MgPtGa in P63/mmc was studied in r2SCAN, where its enthalpy of formation equals -0.73 eV/atom.

Within PET-OMATPES (a learned potential that was trained on r²SCAN), at its own relaxed structure and not DFT's, monoclinic CuF2 in P21/c is found to have an enthalpy of formation of -1.84 eV/atom. In experiments on it, the formation enthalpy is -126.9 kcal/mol (298 K).

Within r2SCAN, Ti6FeTe2 in P-62m is found to have an enthalpy of formation of -0.39 eV/atom.

Within r²SCAN+U+rVV10, CoWO3(SeO4) in P21/c is found to have an enthalpy of formation of -1.45 eV/atom.

Al4 Fe5 Ga1 in P4/mmm, tetragonal was studied in OFR2 (remark: doubtful: it includes the strain energy of another functional's geometry), where its enthalpy of formation equals -0.24 eV/atom.

Within r²SCAN+D3(BJ), a free-standing 2D crystal of Mo1 Nb1 S4 in Pmmn, orthorhombic (layer number N = 1) is found to have an enthalpy of formation of -1.06 eV/atom.

Pb3(B3O7)(NO3) in Pnma was studied in r²SCAN+D3, where its enthalpy of formation equals -1.75 eV/atom.

Li1 O6 Sb1 Y2 in R3, rhombohedral was studied in r2SCAN, where its enthalpy of formation equals -2.80 eV/atom.

aluminum monoxycarbide (Al2CO) in R-3m, rhombohedral was studied in r²SCAN+rVV10 (remark: doubtful: it includes the strain energy of another functional's geometry), where its enthalpy of formation equals -1.51 eV/atom.

PtNi7Ge4 in P-3m1 was studied in r²SCAN+rVV10, where its enthalpy of formation equals -0.26 eV/atom.

Within r2SCAN, InAl3P4 in P-43m is found to have an enthalpy of formation of -0.64 eV/atom.

Within r²SCAN+SOC, Mg2 Rh1 in C2/c, monoclinic is found to have an enthalpy of formation of -0.34 eV/atom.

WRu4Al3 in I4/mmm was studied in r2SCAN, where its enthalpy of formation equals -0.67 eV/atom.

Within r2SCAN, B6 Ni20 Sn3 in Fm-3m, cubic is found to have an enthalpy of formation of -0.25 eV/atom.

Cu2 Ir1 K2 O6 in R-3m, rhombohedral was studied in r2SCAN, where its enthalpy of formation equals -1.02 eV/atom.

Ga2 S1 Se1 in C2/m, monoclinic was studied in SCAN+rVV10, where its enthalpy of formation equals -0.67 eV/atom.